Calculated properties

Calculations on SrLa2Hg3 (space group P4/mmm) with PBEsol+D3(BJ) yield a cell volume (6 atoms) of 165.1 Å³ and a volume per atom of 27.51 Å³.

Calculations on ZrSi2-type hafnium disilicide with r2SCAN+D4 yield a volume of the unit cell (12 atoms) of 192.6 Å³.

Calculations on PSTi (space group P4/nmm) with optB86b-vdW yield a volume of the unit cell (6 atoms) of 88.02 Å³.

With HSE, we obtain for LaFe2CoC (space group P4/mmm) (remark: doubtful: the cell isn't fully relaxed) a volume of the conventional unit cell (5 atoms) of 72.53 Å³.

Calculations on BiCa2In8 (space group P4/mmm) with r²SCAN yield a volume of the conventional unit cell of 304.4 Å³ and a number of formula units Z of 1.

Calculations on BiSb3S4Se2 (space group Cm) with optPBE-vdW yield a unit cell volume of 543.1 Å³ and a number of formula units Z of 2.

With r2SCAN+rVV10, we obtain for BiNaTe2 (space group R-3m) a unit cell volume (hexagonal axes) of 387.2 Å³, a number of formula units Z of 3 and a volume per atom of 32.27 Å³.

With MACE-MPA-0 (machine-learned potential), we obtain for BaSnZr2O6 (space group I-42m) a unit cell volume of 296.2 Å³, a number of formula units Z of 2 and a volume per atom of 14.81 Å³.

Calculations on Cu2F7K2Rb (space group I4/mmm) with r2SCAN+U yield a unit-cell volume (24 atoms) of 353.8 Å³.

With GGA-PBEsol, we obtain for Pb2STe (space group Cmmm) (remark: doubtful: it relaxed to a cell whose proportions differ from the given one's by over 8%) a volume of the unit cell of 941.5 Å³ and a number of formula units Z of 8.

With r²SCAN, we obtain for P2Sr2Zn (space group Ibam) a volume of the unit cell (20 atoms) of 501.4 Å³ and a volume per atom of 25.07 Å³.

With r²SCAN, we obtain for Eu3MgO8Si2 (space group P21/c) a cell volume V of 402.6 Å³ and a number of formula units Z of 2.

Calculations on Sn3Sr (space group R-3m) with r²SCAN yield a unit cell volume (hexagonal axes) of 1425 Å³, a number of formula units Z of 12 and a volume per atom of 29.69 Å³.

With r²SCAN, we obtain for tetragonal spinel cobalt manganite a unit-cell volume (28 atoms) of 298.2 Å³ and a volume per atom of 10.65 Å³.

With optPBE-vdW, we obtain for AsB3InSb3 (space group Pmm2) a cell volume V (8 atoms) of 169.8 Å³.

With PBE+D3(BJ), we obtain for CdCl2GeO2 (space group Pmm2) a unit cell volume of 105.0 Å³, a number of atoms in the cell of 6 and a volume per atom of 17.49 Å³.

With GGA-PBE, we obtain for Na3Mn2GeP (space group P4mm) a unit-cell volume of 136.2 Å³ and a number of formula units Z of 1.

With HSE, we obtain for GaO6Y3 (space group Cmc21) a unit-cell volume of 528.2 Å³ and a number of formula units Z of 4.

With r²SCAN, we obtain for As2Bi3Sb (space group Cm) a unit cell volume (12 atoms) of 364.3 Å³.

With r²SCAN, we obtain for Nb2TaTi5 (space group Cm) a unit-cell volume (Z = 2) of 280.0 Å³.

Calculations on Hf3Sn4V4Zr (space group Amm2) with GGA-PBEsol yield a unit-cell volume (24 atoms) of 451.1 Å³.

With r2SCAN+D3(BJ), we obtain for InGa2AlO6 (space group P1) a unit cell volume of 205.6 Å³ and a number of formula units Z of 2.

Calculations on C5Hf3Nb4 (space group P-1) with r²SCAN yield a unit cell volume (12 atoms) of 163.0 Å³ and a volume per atom of 13.58 Å³.

With r²SCAN, we obtain for Pt2S2SeTe5Zr2 (space group Cm) a unit cell volume of 635.3 Å³ and a number of formula units Z of 2.